Computed values

Within GGA-PBEsol, ErPS4 (#141) is found to have a formation energy per atom of -0.91 eV atom⁻¹.

Within HSE06+D3(BJ), Ti4Se5S3 (Pm) (on the lattice of Hf4Se5S3) is found to have a calculated minimum direct band gap of 0.744 eV.

Within r2SCAN+SOC, BaAgSi (1 0 0) (#71) (8.9 Å thin film) (remark: doubtful: it includes the strain energy of another functional's geometry) is found to have a surface energy per unit area of 0.76 J m⁻².

A neutral Co vacancy in Co2Ge (Pnma) (site 4c at 0.17 0.25 0.56, Co-rich) was studied in r²SCAN, where its defect formation energy equals 0.34 eV.

actinium phosphide (AcP) (#225) (temperature: 300, bands: hse06, carriers: electrons, doping: 19) was studied in strained cells' stresses (r2SCAN), where its longitudinal modulus used as AMSET input equals 129 GPa.

Ta6Ga5 (P63/mmc) was studied in r²SCAN, where its resistivity–mean free path product along the worst axis equals 24.1 ×10⁻¹⁶ Ω m².

Within r2SCAN+rVV10 shifted to the HSE06 gap, K3Sc3NpS8 (R-3m) is found to have a long-wavelength refractive index of 2.14, an optical dielectric constant of 4.59, a refractive index n (λ = 589 nm) of 2.22, a double refraction at long wavelengths of 0.164, an optical anisotropy Δn (589 nm) of 0.198 and an Abbe value of 19.

Y2RhAuIn4 (Amm2) was studied in r²SCAN, where its Y 4d PDOS at E_F (states/eV/Y atom) equals 0.64, its Rh 4d PDOS at E_F (states/eV/Rh atom) equals 0.33, its Au 5d PDOS at E_F (states/eV/Au atom) equals 0.056, its In 5s PDOS at E_F (states/eV/In atom) equals 0.026 and its In 5p PDOS at E_F (states/eV/In atom) equals 0.26.